First-principles data

Crystal  Space group  Functional  Cell volume (24 atoms) [Å³]
AsCrP2TaW  Cm  LDA  341.3